First-principles data

* USeCl (P1̄): r²SCAN+rVV10 effective density of states at the valence band edge at 300 K 2.6e+20 cm⁻³, energy offset ΔE to the next same-spin valence band 0.01 eV, separation of the valence-band edges of the two spin channels 2.04 eV
* SrMgAmRuO₆ (Pc): DFT (r2SCAN) effective density of states at the valence band edge at 300 K 8.2e+19 cm⁻³, energy offset ΔE to the next same-spin valence band 0.17 eV, separation of the valence-band edges of the two spin channels 0.69 eV
* VCl₃·6H₂O (P2₁/c): r²SCAN+U+rVV10 effective density of states at the valence band edge at 300 K 2.7e+20 cm⁻³, energy offset ΔE to the next same-spin valence band 0.00 eV, separation of the valence-band edges of the two spin channels 1.22 eV
* CdCrO3 (P-1): r²SCAN+U effective density of states at the valence band edge at 300 K 4.7e+19 cm⁻³, energy offset ΔE to the next same-spin valence band 0.46 eV, separation of the valence-band edges of the two spin channels 1.31 eV
* PbMgFe₂O₆ (R3): r²SCAN+U effective density of states at the valence band edge at 300 K 1.9e+20 cm⁻³, energy offset ΔE to the next same-spin valence band 0.00 eV, separation of the valence-band edges of the two spin channels 0.01 eV
* C₁₄H₁₈Co₂N₂O₁₄ (P1̄): r²SCAN+U+rVV10 effective density of states at the valence band edge at 300 K 7.8e+20 cm⁻³, energy offset ΔE to the next same-spin valence band 0.18 eV
* Co6OF11 (P1): r²SCAN+U effective density of states at the valence band edge at 300 K 1.3e+21 cm⁻³, energy offset ΔE to the next same-spin valence band 0.04 eV, separation of the valence-band edges of the two spin channels 0.08 eV
* NaYbAs₂O₇ (C2): DFT (r2SCAN) effective density of states at the valence band edge at 300 K 5.6e+20 cm⁻³, energy offset ΔE to the next same-spin valence band 0.02 eV, separation of the valence-band edges of the two spin channels 0.56 eV
* Sr₂EuCu₂NbO₈ (I4/mcm): DFT (r2SCAN) effective density of states at the valence band edge at 300 K 1.7e+20 cm⁻³, energy offset ΔE to the next same-spin valence band 0.00 eV, separation of the valence-band edges of the two spin channels 0.01 eV
* Ca6Co3RhO12 (P-1): r²SCAN+U effective density of states at the valence band edge at 300 K 1.4e+20 cm⁻³, energy offset ΔE to the next same-spin valence band 0.11 eV, separation of the valence-band edges of the two spin channels 0.24 eV
* RbEu(SeO4)2 (C2/m): DFT (r2SCAN) effective density of states at the valence band edge at 300 K 4e+20 cm⁻³, energy offset ΔE to the next same-spin valence band 0.02 eV, separation of the valence-band edges of the two spin channels 0.36 eV
* AgCu(SO₄)₂ (R3̄): DFT (r2SCAN) effective density of states at the valence band edge at 300 K 4.9e+20 cm⁻³, energy offset ΔE to the next same-spin valence band 0.00 eV, separation of the valence-band edges of the two spin channels 0.06 eV